## Pt2Ge (P31m), Ru substituting for Pt (11-fold site), 1 in 18
BEEF-vdW results
remark: doubtful: it includes the strain energy of another functional's geometry
substitution energy: 0.9 eV

## hexagonal C2 Ga1 Ge1 Hf4 (No. 187), Si at the C position, 1 in 8
PBEsol results
substitution energy: 3.1 eV

## monoclinic Ge6 Si1 Sn3 (No. 8), Pb at the Sn position (site 1 of 3), 1 in 9
HSE06 results
substitution energy: 0.6 eV

## rock-salt HfN (No. 225), Ag at the Hf position, 1 in 27
r²SCAN-L results
remark: doubtful: it includes the strain energy of another functional's geometry
substitution energy: 4.2 eV

## hexagonal C1 Ga1 Nb1 Ti1 (No. 187), Hf at the Nb position, 1 in 8
BEEF-vdW results
substitution energy: -0.2 eV

## monoclinic Mg3 O4 Zn1 (No. 8), Li at the Mg position (site 1 of 3), 1 in 12
LDA results
remark: doubtful: it includes the strain energy of another functional's geometry
substitution energy: 3.7 eV

## triclinic Sc3 Se2 Te2 (No. 2), Ga at the Sc position (next to 3 Se and 3 Te), 1 in 12
PBEsol results
substitution energy: 2.9 eV

## monoclinic Al1 In1 N3 Sc1 (No. 10), Sn at the Al position, 1 in 4
r2SCAN results
substitution energy: 3.8 eV

## hexagonal Fe3 Ni13 (No. 187), Au at the Ni position (next to 12 Ni), 1 in 39
MACE-MPA-0 (machine-learned potential) results
substitution energy: 0.7 eV

## 4H-SiC, Mn at the Si position (site 2 of 2), 1 in 16
LAK results
remark: doubtful: it includes the strain energy of another functional's geometry
substitution energy: 2.9 eV

## cubic Au1 Cr4 Ga1 S8 (No. 216), Cd at the Au position, 1 in 4
HSE06 results
remark: not the ground state; doubtful: it includes the strain energy of another functional's geometry
substitution energy: -0.7 eV

## ZrSnS2Se2 (P-1), Al substituting for Sn, 1 in 4
r²SCAN+D3(BJ) results
substitution energy: -0.7 eV

## trigonal Al1 B1 In1 P3 (No. 156), As at the P position (next to 1 B), 1 in 27
LDA results
remark: doubtful: it includes the strain energy of another functional's geometry
substitution energy: 0.6 eV

## orthorhombic ZnSiN2 (No. 33), Sb at the Zn position, 1 in 8
r2SCAN results
substitution energy: 5.7 eV

## Ti6Ga2C (P4/mmm), Nb substituting for Ti (12-fold site), 1 in 24
PBEsol results
substitution energy: 0.1 eV

## rhombohedral In2 Se6 Zn3 (No. 146), Sb at the Se position (site 1 of 4), 1 in 18
WC results
remark: doubtful: it includes the strain energy of another functional's geometry
substitution energy: 2.1 eV

## tetragonal Co1 Nb1 Ru5 Ta1 (No. 123), Pt at the Co position, 1 in 4
HSE06 results
substitution energy: -2.0 eV

## tetragonal Al5 Pd1 (No. 140), Sn at the Al position (9-fold site), 1 in 40
PBEsol results
substitution energy: 0.3 eV

## In2Ga3P3As2 (Cm), Mg substituting for Ga (site 2 of 3), 1 in 9
OFR2 results
remark: doubtful
substitution energy: 0.1 eV

## monoclinic Mg1 O10 P2 V2 (No. 12), Cr at the vanadium position, 1 in 6
r²SCAN+rVV10 results
remark: doubtful: it includes the strain energy of another functional's geometry
substitution energy: 2.1 eV

## triclinic In2 S2 Se2 Zn1 (No. 1), I at the Se position (site 2 of 2), 1 in 10
r2SCAN results
substitution energy: 1.5 eV

## monoclinic Hg3 Se2 Te1 (No. 9), As at the Te position, 1 in 6
SG4 results
remark: doubtful: it includes the strain energy of another functional's geometry
substitution energy: 0.9 eV

## tetragonal Cu4 Nb4 Si4 Ta1 (No. 87), Fe at the Cu position, 1 in 8
HSE06 results
substitution energy: 0.4 eV

## beta1-Cu3Al (No. 225), Hg at the Al position, 1 in 8
PBEsol results
substitution energy: 1.3 eV